Within r²SCAN, the (0001) surface of lanthanum silver zinc arsenide (LaAgZnAs<sub>2</sub>) (P3m1, No. 156) (remark: may be polar) is found to have a γ<sub>surf</sub> of 0.6 J m⁻².
The (010) surface of MnO<sub>6</sub>Se<sub>2</sub>Sr (P2<sub>1</sub>/c, No. 14) (O termination above a half layer of Se, O and SrO) was studied in r²SCAN+U, where its γ<sub>surf</sub> equals 0.5 J m⁻².
The (11-20) surface of KIrS2 (R-3m) (5.6 Å film) was studied in r²SCAN, where its γ<sub>surf</sub> equals 1.0 J m⁻².
The (110) surface of GeMoO<sub>4</sub> (I4<sub>1</sub>md, No. 109) (2 O termination above GeMo) was studied in r²SCAN, where its γ<sub>surf</sub> equals 1.4 J m⁻².
Within r²SCAN+rVV10, the (01-18) surface of magnesium manganese telluride (MgMnTe<sub>2</sub>) (R3m, No. 160) is found to have a γ<sub>surf</sub> of 0.5 J m⁻².
Within r²SCAN, the (100) surface of uranium arsenide (UAs<sub>2</sub>) (P4/nmm, No. 129) (UAs<sub>2</sub> termination above UAs<sub>2</sub>) is found to have a γ<sub>surf</sub> of 1.3 J m⁻².
Within r²SCAN+rVV10, the (11-1) surface of cobalt zinc gallium germanide (Co<sub>2</sub>ZnGa<sub>4</sub>Ge) (P2, No. 3) (non-spin-polarized) is found to have a γ<sub>surf</sub> of 1.3 J m⁻².
The (-111) surface of ordered BaSr<sub>0.875</sub>Ca<sub>0.125</sub>BiInO<sub>6</sub> (P1, No. 1) was studied in r²SCAN (remark: may be polar), where its γ<sub>surf</sub> equals 1.2 J m⁻².
The (201) surface of Hf2Cr2C3 (C2/m) was studied in r²SCAN, where its γ<sub>surf</sub> equals 2.1 J m⁻².
The (001) surface of intermetallic HfIrCu (Cmcm, No. 63) was studied in r²SCAN, where its γ<sub>surf</sub> equals 2.2 J m⁻².
The (011) surface of ordered Hg<sub>0.5</sub>Cd<sub>0.5</sub>P<sub>2</sub> (Pc, No. 7) was studied in r²SCAN, where its γ<sub>surf</sub> equals 0.5 J m⁻².
The (132) surface of platinum copper germanide (Pt<sub>6</sub>Cu<sub>5</sub>Ge) (Cmmm, No. 65) was studied in r²SCAN, where its γ<sub>surf</sub> equals 1.6 J m⁻².